Calculations on monoclinic ordered Hg0.75Zn0.25Te (space group Pm, no. 6) with GGA-PBEsol yield an isotropic shear modulus μ (Hill approximation) of 15.14 GPa, an aggregate Young's modulus Y (VRH) of 40.66 GPa, a Γ-point frequency of the computational cell's topmost phonon branch of 171.5 cm-1, a ν (Hill average) of 0.343, a polycrystalline P-wave velocity of 2.911 km s⁻¹ and a transverse wave speed c_T in a polycrystalline solid of 1.425 km s⁻¹. Calculations on orthorhombic ZrIrSi (space group Pnma, no. 62) (constrained to the NbIrSi lattice) with PET-MAD-S 1.6 (machine-learned potential) yield an isotropic shear modulus μ (Hill approximation) of 112.2 GPa, an aggregate Young's modulus Y (VRH) of 292.5 GPa, a ν (Hill average) of 0.304, a polycrystalline P-wave velocity of 5.832 km s⁻¹, a transverse wave speed c_T in a polycrystalline solid of 3.096 km s⁻¹ and a Debye temperature from elastic constants of 420.2 K. With PET-OMat-S (machine-learned potential), we obtain for orthorhombic Hf2AlSi2 (space group Immm, no. 71) an isotropic shear modulus μ (Hill approximation) of 69.85 GPa, an aggregate Young's modulus Y (VRH) of 179.4 GPa, a ν (Hill average) of 0.284, a polycrystalline P-wave velocity of 5.169 km s⁻¹, a transverse wave speed c_T in a polycrystalline solid of 2.838 km s⁻¹ and a Debye temperature from elastic constants of 367.4 K. Calculations on monoclinic Mg2Cd3ZnO6 (space group C2, no. 5) with PBEsol0 yield an isotropic shear modulus μ (Hill approximation) of 24.56 GPa, an aggregate Young's modulus Y (VRH) of 68.08 GPa, a Γ-point frequency of the computational cell's topmost phonon branch of 652.8 cm-1, a ΔH_mix relative to Mg5ZnO6 (P-4m2) and Cd5ZnO6 (P-4m2) of 2.980 meV per atom, a ν (Hill average) of 0.386 and a polycrystalline P-wave velocity of 5.375 km s⁻¹. With r2SCAN+D3(BJ), we obtain for C26H8Br2F14N2O4 (space group P-1) an isotropic shear modulus μ (Hill approximation) of 3.90 GPa, an aggregate Young's modulus Y (VRH) of 10.48 GPa and a ν (Hill average) of 0.344. With PET-MAD-S 1.6 (machine-learned potential), we obtain for tetragonal ordered In0.2Sc0.8N (space group I4/m, no. 87) an isotropic shear modulus μ (Hill approximation) of 140.8 GPa, an aggregate Young's modulus Y (VRH) of 337.8 GPa, a stiffness matrix element C11 of 359.6 GPa, a stiffness matrix element C12 of 100.2 GPa, a stiffness matrix element C13 of 103.3 GPa and a stiffness matrix element C33 of 352.9 GPa. With PET-OMat-S (machine-learned potential), we obtain for tetragonal YZr4Mn5 (space group P4/mmm, no. 123) an isotropic shear modulus μ (Hill approximation) of 37.50 GPa, an aggregate Young's modulus Y (VRH) of 101.8 GPa, a stiffness matrix element C11 of 187.3 GPa, a stiffness matrix element C12 of 75.40 GPa, a stiffness matrix element C13 of 86.44 GPa and a stiffness matrix element C33 of 199.9 GPa. Calculations on Cr6InP (space group Pm-3) (on the lattice of Cr6AlP) with SevenNet-l3i5 (machine-learned potential) yield an isotropic shear modulus μ (Hill approximation) of 82.63 GPa, an aggregate Young's modulus Y (VRH) of 231.4 GPa, a stiffness matrix element C11 of 585.5 GPa, a stiffness matrix element C12 of 288.5 GPa, a stiffness matrix element C44 of 54.61 GPa and a ν (Hill average) of 0.401. With PET-OMat-S (machine-learned potential), we obtain for orthorhombic Mg2HgS2Te (space group Cmc2_1, no. 36) an isotropic shear modulus μ (Hill approximation) of 15.50 GPa, an aggregate Young's modulus Y (VRH) of 41.74 GPa, a ν (Hill average) of 0.346, a polycrystalline P-wave velocity of 3.845 km s⁻¹, a transverse wave speed c_T in a polycrystalline solid of 1.865 km s⁻¹ and a Debye temperature from elastic constants of 207.0 K. Calculations on rhombohedral Cu2HfBr6 (space group R-3, no. 148) with SevenNet-0 (machine-learned potential) yield an isotropic shear modulus μ (Hill approximation) of 3.67 GPa, an aggregate Young's modulus Y (VRH) of 9.42 GPa, a stiffness matrix element C11 of 18.20 GPa, a stiffness matrix element C12 of 6.58 GPa, a stiffness matrix element C13 of 3.57 GPa and a stiffness matrix element C33 of 8.04 GPa. Calculations on tetragonal Mn4Ni (space group I4/m, no. 87) with SevenNet-l3i5 (machine-learned potential) yield an isotropic shear modulus μ (Hill approximation) of 81.91 GPa, an aggregate Young's modulus Y (VRH) of 224.2 GPa, a stiffness matrix element C11 of 409.4 GPa, a stiffness matrix element C12 of 252.8 GPa, a stiffness matrix element C13 of 252.8 GPa and a stiffness matrix element C33 of 285.8 GPa. With GGA-PBEsol, we obtain for trigonal Zn2Hg4STe5 (space group P3m1, no. 156) an isotropic shear modulus μ (Hill approximation) of 16.31 GPa, an aggregate Young's modulus Y (VRH) of 43.75 GPa, a stiffness matrix element C11 of 70.29 GPa, a stiffness matrix element C12 of 33.44 GPa, a stiffness matrix element C13 of 30.78 GPa and a stiffness matrix element C33 of 83.28 GPa. Calculations on tetragonal AgGaSe2 (silver gallium selenide) (space group P-4m2, no. 115) with GGA-PBEsol yield an isotropic shear modulus μ (Hill approximation) of 18.06 GPa, an aggregate Young's modulus Y (VRH) of 49.35 GPa, a stiffness matrix element C11 of 89.43 GPa, a stiffness matrix element C12 of 35.92 GPa, a stiffness matrix element C13 of 55.03 GPa and a stiffness matrix element C33 of 86.64 GPa. With PET-MAD-S 1.6 (machine-learned potential), we obtain for rhombohedral Y4CuAg2In (space group R-3m, no. 166) an isotropic shear modulus μ (Hill approximation) of 29.27 GPa, an aggregate Young's modulus Y (VRH) of 76.07 GPa, a stiffness matrix element C11 of 106.0 GPa, a stiffness matrix element C12 of 50.38 GPa, a stiffness matrix element C13 of 37.15 GPa and a stiffness matrix element C33 of 108.0 GPa. Calculations on orthorhombic La2OS2 (space group Ibam, no. 72) with MACE-MPA-0 (machine-learned potential) yield an isotropic shear modulus μ (Hill approximation) of 30.99 GPa, an aggregate Young's modulus Y (VRH) of 82.39 GPa, a ν (Hill average) of 0.329, a polycrystalline P-wave velocity of 4.797 km s⁻¹, a transverse wave speed c_T in a polycrystalline solid of 2.422 km s⁻¹ and a Debye temperature from elastic constants of 286.4 K.